Computed values

crystal; space group; case; functional; p-type Seebeck coefficient S (10¹⁹ cm⁻³, 300 K, AMSET) [μV K⁻¹]; AMSET-calculated p-type power factor maximized over carrier concentration at 300 K [μW/(cm K²)]; p-type PF_max (AMSET, best axis, 300 K) [μW/(cm K²)]; ratio of the maximum p-type power factor along the best axis to the worst-axis power factor at the same carrier concentration (AMSET, 300 K); maximum p-type thermoelectric figure of merit at 300 K (assumed κ_L)
MgSb2; I4122; temperature: 300, bands: hse06, carriers: holes, doping: 19; AMSET without the carriers' screening of phonons (r²SCAN's bands fitted to HSE06's, with spin-orbit coupling); 308; 38.8; 42.0; 1.3; 0.67